Simulation summary

[rSCAN] CaMgPd2Si2 (P-3m1): DOS near EF (about ±0.2 eV) = 0.392 states/eV per atom
[DFT (PBEsol)] CSiTi3 (Pm-3m): DOS near EF (about ±0.2 eV) = 0.937 states/eV per atom
[HSEsol] Ag4Au4Cu (I-42m), keeping the Au4CuIn4 lattice: DOS near EF (about ±0.2 eV) = 0.225 states/eV per atom
[DFT (r2SCAN)] B6LaY2 (R-3m), ε_biax = +3% in the (0001) plane: DOS near EF (about ±0.2 eV) = 0.396 states/eV per atom, strain-induced change in total energy = 8.290 meV/atom, mean in-plane stress σ∥ (positive = tensile) = 2.659 GPa
[DFT (PBEsol)] Sc3Pt2In (P4/mmm): DOS near EF (about ±0.2 eV) = 0.703 states/eV per atom
[DFT (PBEsol)] fcc Ir: DOS near EF (about ±0.2 eV) = 0.899 states/eV per atom, average vF = 8.015 10⁵ m/s, Hill-averaged shear modulus GH = 243.2 GPa, Hill Young's modulus EH = 604.4 GPa, elastic stiffness c11 = 646.5 GPa, elastic stiffness c12 = 263.9 GPa [experimental value: shear modulus = 209 GPa (polycrystal, 298 K), Young's modulus = 530 GPa (fcc, 298 K, annealed), C11 = 580 GPa (fcc, 298 K), C12 = 242 GPa (single crystal, 300 K)]
[DFT (r2SCAN)] CoIrRhV (Pmmm): DOS near EF (about ±0.2 eV) = 0.524 states/eV per atom, average vF = 4.533 10⁵ m/s
[SCAN+rVV10] HgSnSe (Cmme): DOS near EF (about ±0.2 eV) = 0.117 states/eV per atom
[r2SCAN+D3(BJ)] TiSnS2Te2 (P3m1): DOS near EF (about ±0.2 eV) = 0.285 states/eV per atom
[optB88-vdW] (1 0 0) Ag2Au2Sr surface (I4/mmm), 6.2 Å slab (remark: doubtful): DOS near EF (about ±0.2 eV) = 0.361 states/eV per atom
[r2SCAN+rVV10] AlPt2V (Fm-3m): DOS near EF (about ±0.2 eV) = 0.635 states/eV per atom, average vF = 4.709 10⁵ m/s, spin polarisation in the vicinity of the Fermi level = 28.10 %, largest on-site spin moment = 1.981 μB
[DFT (r2SCAN)] (11-20) NTiV surface (P3m1), 5.8 Å slab (remark: doubtful): DOS near EF (about ±0.2 eV) = 0.612 states/eV per atom, spin polarisation in the vicinity of the Fermi level = 8.89 %, largest on-site spin moment = 1.433 μB
[DFT (r2SCAN)] CuP4Pd3Sr2 (P-4m2): DOS near EF (about ±0.2 eV) = 0.372 states/eV per atom
[WC] (1 0 0) SbScSr surface (P4/nmm), 9.0 Å slab: DOS near EF (about ±0.2 eV) = 1.097 states/eV per atom
[HISS] LaAlGe (P-6m2): DOS near EF (about ±0.2 eV) = 0.162 states/eV per atom
[DFT (PBEsol)] PrAuSn (P63mc): DOS near EF (about ±0.2 eV) = 2.525 states/eV per atom, spin polarisation in the vicinity of the Fermi level = 94.13 %, largest on-site spin moment = 1.982 μB
[HSE12s] SbTiZr (P4/nmm): DOS near EF (about ±0.2 eV) = 0.510 states/eV per atom
[DFT (r2SCAN)] ordered PbGe0.5Si3.5 (R3m), keeping the Sn2GeSi7 lattice: DOS near EF (about ±0.2 eV) = 0.092 states/eV per atom
[HISS] Nb5Ta (Cmmm), keeping the TaMo5 lattice: DOS near EF (about ±0.2 eV) = 1.015 states/eV per atom
[SCAN+rVV10] AlCrO2Zr6 (Amm2): DOS near EF (about ±0.2 eV) = 0.699 states/eV per atom
[WC] NTi2Zn MAX phase: DOS near EF (about ±0.2 eV) = 0.550 states/eV per atom
[HISS] Co2ErZr (Fm-3m), ε_biax = -1.5% in the (110) plane: DOS near EF (about ±0.2 eV) = 0.332 states/eV per atom, spin polarisation in the vicinity of the Fermi level = 41.20 %, largest on-site spin moment = 2.741 μB
[HSE12s+SOC] AgBa2CCo (P4/mmm), at a pressure of 6 GPa (remark: doubtful: the cells may be in different spin or electronic states, so their differences needn't come from the stated change): DOS near EF (about ±0.2 eV) = 0.501 states/eV per atom
[hybrid DFT (HSE06)] V2AlC MAX phase (P63/mmc), -3% uniaxial strain along [11-20], other dimensions held: DOS near EF (about ±0.2 eV) = 0.392 states/eV per atom, strain-induced change in total energy = 12.03 meV/atom, σ (uniaxial, tension positive) = -11.46 GPa
[r2SCAN+D3(BJ)] Pt3SSe2Te3 (P3m1): DOS near EF (about ±0.2 eV) = 0.272 states/eV per atom
[DFT (r2SCAN)] Ti5V4W (P4/mmm), at a pressure of 4 GPa: DOS near EF (about ±0.2 eV) = 1.919 states/eV per atom
[r2SCAN+rVV10] CoIrTa (P63/mmc): DOS near EF (about ±0.2 eV) = 0.670 states/eV per atom
[hybrid DFT (HSE06)] AlCo2Ni (P4/mmm): DOS near EF (about ±0.2 eV) = 0.267 states/eV per atom, spin polarisation in the vicinity of the Fermi level = 2.38 %, largest on-site spin moment = 1.990 μB
[DFT (PBEsol)] Nb2Pd3Pt (Pmm2), ε_biax = -0.75% in the (100) plane: DOS near EF (about ±0.2 eV) = 0.615 states/eV per atom, strain-induced change in total energy = 2.225 meV/atom, mean in-plane stress σ∥ (positive = tensile) = -3.082 GPa
[hybrid DFT (HSE06)] VPd5As (P4/mmm) (remark: doubtful: the cell isn't fully relaxed): DOS near EF (about ±0.2 eV) = 0.273 states/eV per atom, spin polarisation in the vicinity of the Fermi level = 45.50 %, largest on-site spin moment = 2.187 μB
[hybrid DFT (HSE06)] AsMo (P4/nmm): DOS near EF (about ±0.2 eV) = 0.392 states/eV per atom, average vF = 6.640 10⁵ m/s
[WC] MgNi2Al (P4/mmm): DOS near EF (about ±0.2 eV) = 0.515 states/eV per atom, average vF = 4.849 10⁵ m/s